First-principles data

At the PET-OMat-S (machine-learned potential) level, Ge$_3$Si$_2$ (R$\bar{3}$m, #166) shows a volume of the conventional unit cell (hexagonal axes) of 669.1 Å³, a number of formula units Z of 6 and a volume per atom of 22.30 Å³.
At the DFT (PBEsol) level, Ga$_3$AlP$_3$As (R3m, #160) shows a cell volume V (hexagonal axes) of 498.9 Å³ and a number of formula units Z of 3.
At the r2SCAN+D3(BJ) level, Lu2Si2O7 (P21/m) shows a volume of the unit cell of 267.6 Å³, a number of formula units Z of 2 and a volume per atom of 12.16 Å³.
According to r2SCAN+D4, Ni$_3$Sn$_4$ (C2/m, #12) has a unit-cell volume (14 atoms) of 245.7 Å³.
According to DFT (PBE), Cu$_2$InGaO$_4$ (P$\bar{3}$m1, #164) has a unit cell volume of 101.9 Å³, a number of formula units Z of 1 and a volume per atom of 12.74 Å³.
At the r2SCAN meta-GGA level, LiAsTe$_2$ (P3m1, #156) shows a cell volume V of 112.8 Å³, a number of atoms in the cell of 4 and a volume per atom of 28.20 Å³.
At the r2SCAN meta-GGA level, Bi$_2$CuFeO$_6$ (R3, #146) shows a unit cell volume (hexagonal axes) of 360.3 Å³, a number of formula units Z of 3 and a volume per atom of 12.01 Å³.
At the DFT (PBE) level, LaNiSb (P63/mmc) shows a cell volume V (Z = 2) of 143.9 Å³.
According to r2SCAN+D4, Li$_2$(H$_2$PO$_4$)$_2$·H$_2$O (P1, #1) has a cell volume V (19 atoms) of 184.5 Å³ and a volume per atom of 9.710 Å³.
At the DFT (PBEsol) level, 2H-YCuO2 (P63/mmc) shows a cell volume V (Z = 2) of 120.5 Å³ and a volume per atom of 15.07 Å³.
At the RPBE level, SrAu5 (P6/mmm) shows a volume of the unit cell of 137.4 Å³, a number of atoms in the cell of 6 and a volume per atom of 22.91 Å³.
According to DFT (PBEsol), La$_6$Sn$_3$O$_2$ (I4/mmm, #139) has a volume of the conventional unit cell of 617.3 Å³ and a number of atoms in the cell of 22.
According to PET-OMat-S (machine-learned potential), gray tin (Sn) has a cell volume V of 294.6 Å³, a number of atoms in the cell of 8 and a volume per atom of 36.83 Å³.
According to DFT (PBEsol), HfMnAu4 (C2/m) has a cell volume of 205.5 Å³ and a number of atoms in the cell of 12.
At the optB86b-vdW level, rutile GeO2 (P42/mnm) shows a cell volume V (Z = 2) of 57.20 Å³.
According to HSE06+D3, CO$_2$ (P4$_2$/mnm, #136) (remark: doubtful: two programs disagree under rVV10) has a volume of the conventional unit cell (Z = 2) of 90.97 Å³.
At the PBE+U level, Be2Gd5Ru3 (I213) shows a volume of the unit cell (40 atoms) of 853.2 Å³.
According to DFT (PBEsol), Li$_5$RhO$_4$ (C2/m, #12) has a volume of the unit cell of 197.7 Å³ and a number of atoms in the cell of 20.
At the MACE-MPA-0 (machine-learned potential) level, Sc4O (Pm-3m) shows a unit-cell volume of 95.20 Å³ and a number of atoms in the cell of 5.
According to PET-OMat-S (machine-learned potential), TaTi$_2$CoSi$_4$ (Pmmm, #47) has a unit cell volume of 113.3 Å³ and a number of atoms in the cell of 8.
At the PET-MAD-S 1.6+D3(BJ) (machine-learned potential) level, CdPtBr$_6$ (R$\bar{3}$m, #166) shows a cell volume V (hexagonal axes, Z = 3) of 851.2 Å³.
At the DFT (PBE) level, EuVO3 (Pnma) shows a cell volume V of 229.4 Å³ and a number of formula units Z of 4.
At the r2SCAN meta-GGA level, KAgBi2O4 (P-1) shows a volume of the conventional unit cell of 144.6 Å³, a number of atoms in the cell of 8 and a volume per atom of 18.08 Å³.
At the PET-OMAD-S (machine-learned potential) level, Ga$_4$Al$_3$InAs$_4$Sb$_4$ (Cm, #8) shows a volume of the unit cell of 862.3 Å³ and a number of formula units Z of 2.
At the PBE+D3(BJ) level, AgBiSCl$_2$ (Cmcm, #63) shows a conventional cell volume (Z = 4) of 473.6 Å³.
At the r2SCAN meta-GGA level, LiEu$_3$O$_4$ (Pnma, #62) shows a unit cell volume (Z = 4) of 455.4 Å³ and a volume per atom of 14.23 Å³.
According to MS-B86bl, Ti6Tl2O (Fm-3m) has a volume of the conventional unit cell of 589.4 Å³ and a number of formula units Z of 4.
At the r2SCAN meta-GGA level, Pt$_7$Sb$_3$ (I4/mmm, #139) shows a unit cell volume (Z = 2) of 366.2 Å³ and a volume per atom of 18.31 Å³.
At the EAM (force field) level, Ni5Cu7 (P3m1) shows a unit cell volume (Z = 1) of 138.6 Å³.
At the r2SCAN meta-GGA level, CaCdBe(SO$_4$)F$_4$ (I$\bar{4}$m2, #119) shows a cell volume of 286.8 Å³ and a number of formula units Z of 2.
According to MACE-MPA-0 (machine-learned potential), V$_5$Si (Cmmm, #65) has a volume of the conventional unit cell of 155.2 Å³ and a number of formula units Z of 2.
At the PET-OMAD-S (machine-learned potential) level, Hg$_3$AsCl$_3$ (Pm, #6) shows a cell volume of 209.6 Å³, a number of formula units Z of 1 and a volume per atom of 29.94 Å³.